DFT results

According to r2SCAN+rVV10, LiSrGdTe3 (space group Cmcm) has a mh* (∥ c) of 0.29 m_0, a hole effective mass along the a axis of 1.1 m_0 and a m*h,b of 1.2 m_0.

According to r2SCAN with spin–orbit coupling, PtCo5 (space group Cmmm) has a spin magnetization of 1.64 T.

At the r2SCAN level, PdErSb (space group F-43m) (at T = 600 K) shows a frequency ω at which the normalized cumulative κL reaches 50% of 56 cm^-1 and a frequency ω at which the normalized cumulative κL reaches 90% of 117 cm^-1.

According to r2SCAN, AlZr4PN2 (space group P-6m2) has an enthalpy of formation of -1.41 eV per atom.

According to r2SCAN, SnLa2O2S3 (space group Pnma) has a vibrational free energy at 50 K of 41 meV atom⁻¹, a vibrational free energy at 100 K of 38 meV atom⁻¹, a vibrational free energy at 200 K of 22 meV atom⁻¹, a vibrational free energy at 298 K of -4 meV atom⁻¹, a vibrational free energy at 600 K of -124 meV atom⁻¹ and a vibrational free energy at 1000 K of -342 meV atom⁻¹.

According to r2SCAN, Ca2Sr6Ba3 (space group C2/m) has a fractional change in magnetic moment per fractional change in volume of 0.04 and a bulk modulus B of 10.6 GPa.

According to CHGNet 0.3.0 (machine-learned potential), D019 Co3W ((10-10)-plane biaxial strain: -1.5%) (remark: without LO-TO splitting) has a highest phonon wavenumber at q = 0 (without LO–TO splitting) of 205 cm^-1.

According to r2SCAN, GaRh5Sc4 (space group P4/mmm) has a D(EF) of 0.24 per eV per atom.

At the r2SCAN level, GaLaAs2 (space group Cmc21) shows a volume of 26.9 Å³ per atom.

At the HSE06 level, Sn2Sb2Te5 (space group P-3m1) shows a hole Fermi surface complexity factor (HSE06) of 5.8, a mh* in the lightest direction (HSE06) of 0.23 m_0, a HSE06-calculated hole mass mh along the highest-mass direction of 0.99 m_0, a smallest HSE06 direct gap between the top two valence bands near the band edge of 0.24 eV, an assured p-type complexity factor at the HSE06 level of 5.8 and an assured HSE06 hole DOS effective mass of 1.02 m_0.

At the HSE06 level, the complex formed by a sulfur dopant on an oxygen site and a sulfur dopant on an oxygen site (SO–SO) in α-quartz SiO2 shows an association energy for EF = Ev + Eg/2 (> 0 is attractive) of 0.05 eV, an association energy for n-type limit, EF = Ec (> 0 is attractive) of 0.05 eV and an association energy for neutral defects (> 0 is attractive) of 0.05 eV.

At the r2SCAN level, SbB3O6 (space group C2) shows a maximum e33 over all directions of 0.91 C/m², a maximum longitudinal piezoelectric strain coefficient of 15.2 pC/N, a highest shear-mode piezoelectric charge coefficient of 26.7 pC/N, a magnitude of dh of 12.5 pC/N, a largest longitudinal piezoelectric voltage constant of 277 mV m/N and a maximum thickness-mode electromechanical coupling coefficient k_t² of 12.2 %.